First-principles data

Compound; Symmetry; Method; Result
Cs3Bi2I6Cl3; P-3m1; r2SCAN meta-GGA; "unit cell volume 610.0 Å³; number of atoms in the cell 14"
GaAl3BAs5; R3m; PET-OMat-S (machine-learned potential); unit cell volume (hexagonal axes, 30 atoms) 651.0 Å³
rock-salt AlN; -; PBE+D3; unit cell volume (Z = 4) 66.19 Å³
anatase TiO2; -; SevenNet-0+D3(BJ) (machine-learned potential); volume of the unit cell (Z = 4) 138.2 Å³
tetragonal BaSrTi2Se6; No. 123; MACE-MPA-0 (machine-learned potential); "cell volume (10 atoms) 255.2 Å³; volume per atom 25.52 Å³"
monoclinic Ti3CN2; No. 11; DFT (PBE); "volume of the conventional unit cell 117.2 Å³; number of atoms in the cell 12; volume per atom 9.769 Å³"
IrAsTe; Pca21; r2SCAN meta-GGA; "volume of the conventional unit cell 238.9 Å³; number of atoms in the cell 12"
hexagonal MgTi36Si17N18; No. 187; r2SCAN meta-GGA; "cell volume 885.6 Å³; number of formula units Z 1; volume per atom 12.30 Å³"
monoclinic LaFeNi2; No. 12; r2SCAN meta-GGA; conventional cell volume (Z = 6) 380.4 Å³
BiAsTe3; P21/m; PET-OMat-S (machine-learned potential); unit-cell volume (Z = 2) 344.0 Å³
BaTi(PO4)2; C2/m; r2SCAN meta-GGA; "cell volume 333.1 Å³; number of formula units Z 2"
monoclinic K2SnBr4; No. 12; r2SCAN meta-GGA; volume of the conventional unit cell (Z = 2) 494.1 Å³